cubic ordered BaSi<sub>0.5</sub>Ge<sub>0.5</sub>O<sub>3</sub> [Fm-3m, no. 225] was studied in MACE-MPA-0 (machine-learned potential), where its lowest zone-center optical phonon frequency (negative if imaginary) equals -200.5 1/cm.
Within PET-OMat-S (machine-learned potential), monoclinic CSi<sub>7</sub> [Cm, no. 8] is found to have a lowest zone-center optical phonon frequency (negative if imaginary) of 112.4 1/cm.
Within SevenNet-0 (machine-learned potential), delta-WN [P-6m2] is found to have a lowest zone-center optical phonon frequency (negative if imaginary) of 303.4 1/cm.
Within MACE-MPA-0 (machine-learned potential), hexagonal HfPtSi [P-62m, no. 189] is found to have a lowest zone-center optical phonon frequency (negative if imaginary) of 60.89 1/cm.
Within r2SCAN meta-GGA, Zr2Zn3Ge [Pmm2] is found to have a lowest zone-center optical phonon frequency (negative if imaginary) of 81.89 1/cm.
trigonal RbKCsRhH<sub>6</sub> [P3m1, no. 156] was studied in PET-OMAD-S (machine-learned potential), where its lowest zone-center optical phonon frequency (negative if imaginary) equals 64.49 1/cm.
Within DFT (PBEsol), orthorhombic ordered Ga<sub>0.25</sub>Al<sub>0.75</sub>N [Amm2, no. 38] (-1.5% biaxial strain in the (001) plane) is found to have a lowest zone-center optical phonon frequency (negative if imaginary) of 162.5 1/cm, a κ<sub>l</sub>,avg (300 K) of 133.4 W/m·K and a κ<sub>l</sub>,avg (300 K, no isotope scattering) of 139.7 W/m·K.
tetragonal ScPtPd<sub>2</sub> [P4/mmm, no. 123] was studied in HSE06 hybrid DFT, where its lowest zone-center optical phonon frequency (negative if imaginary) equals 123.7 1/cm.
Within r2SCAN meta-GGA, tetragonal Ta<sub>2</sub>MoNi [P4/mmm, no. 123] (remark: doubtful: differences from other cells or methods may come from unequal k-meshes, smearings or other settings) is found to have a lowest zone-center optical phonon frequency (negative if imaginary) of 93.81 1/cm.
orthorhombic SiTe [Cmc2<sub>1</sub>, no. 36] was studied in HSE06+D3(BJ), where its lowest zone-center optical phonon frequency (negative if imaginary) equals 63.29 1/cm.
monoclinic FeCr<sub>2</sub>S<sub>4</sub> [C2/m, no. 12] (-0.8% biaxial strain in the (001) plane) was studied in DFT (PBEsol), where its lowest zone-center optical phonon frequency (negative if imaginary) equals 140.0 1/cm.
Within PET-OMat-S (machine-learned potential), orthorhombic K<sub>3</sub>Na<sub>6</sub>As<sub>2</sub>P [Immm, no. 71] is found to have a lowest zone-center optical phonon frequency (negative if imaginary) of 41.32 1/cm.
K2NaTlI4 [P2/m] was studied in DFT (PBEsol), where its lowest zone-center optical phonon frequency (negative if imaginary) equals 25.22 1/cm, its ⟨ε<sub>∞</sub>⟩ equals 3.688 and its mean long-wavelength refractive index equals 1.921.
cubic Na<sub>3</sub>AsS<sub>4</sub> [I-43m, no. 217] was studied in DFT (PBEsol), where its lowest zone-center optical phonon frequency (negative if imaginary) equals 71.30 1/cm.
Within r2SCAN meta-GGA, monoclinic Cu<sub>2</sub>ZnIn<sub>2</sub>Se<sub>5</sub> [Cm, no. 8] is found to have a lowest zone-center optical phonon frequency (negative if imaginary) of 42.44 1/cm.
Within r2SCAN meta-GGA, monoclinic Mg<sub>2</sub>ZnC<sub>3</sub>N<sub>6</sub> [C2/m, no. 12] (at 8 GPa) is found to have a lowest zone-center optical phonon frequency (negative if imaginary) of 149.4 1/cm, a ⟨ε<sub>∞</sub>⟩ of 3.722 and a mean long-wavelength refractive index of 1.929.